Calculated properties

r²SCAN+SOC run on Ag2GaSn (P4/mmm) finished: conventional cell volume (4 atoms) = 77.49 Å³
r²SCAN run on Co2RhGa4 (I4/mmm) finished: conventional cell volume (14 atoms) = 193.3 Å³
GGA-PBEsol run on vacancy-ordered double perovskite Rb2SnCl6 (Fm-3m) finished: conventional cell volume (36 atoms) = 1029 Å³
PET-MAD-S 1.6 (machine-learned potential) run on Au6TaNbS8 (P-4m2) finished: conventional cell volume (16 atoms) = 409.3 Å³
r²SCAN run on Na2Mo3O9 (P4/mmm) finished: conventional cell volume = 169.8 Å³, number of atoms in the cell = 14, volume per atom = 12.13 Å³
SevenNet-0 (machine-learned potential) run on NiBiSe (Pmn21) finished: conventional cell volume = 125.2 Å³, number of atoms in the cell = 6
GGA-PBEsol run on Pb2HfZrO6 (Pmm2) finished: conventional cell volume (10 atoms) = 142.8 Å³
r²SCAN run on Fe3SeS2 (P-62m) finished: conventional cell volume (Z = 2) = 190.7 Å³
r²SCAN run on Ti3Ge2 (P4/mbm) finished: conventional cell volume = 160.0 Å³, number of formula units Z = 2
HSE run on Mg2Zn2S3Te (Amm2) finished: conventional cell volume = 377.6 Å³, number of formula units Z = 2, volume per atom = 23.60 Å³
r²SCAN+rVV10 run on CsLa3Te4 (P63/mmc) finished: conventional cell volume = 607.2 Å³, number of atoms in the cell = 16
SevenNet-0 (machine-learned potential) run on CrB-type niobium monoboride finished: conventional cell volume = 92.54 Å³, number of formula units Z = 4
r²SCAN+rVV10 run on CsCu4Se4 (P21/m) finished: conventional cell volume (Z = 2) = 453.2 Å³
GGA-PBE run on Mg2Hf2Zr3O12 (P1) finished: conventional cell volume (19 atoms) = 223.2 Å³
EAM (force field) run on Pd5Au4Ag2 (P-1) finished: conventional cell volume = 174.4 Å³, number of formula units Z = 1
GGA-PBE run on SiZr2TiO8 (P-4m2) finished: conventional cell volume = 128.1 Å³, number of atoms in the cell = 12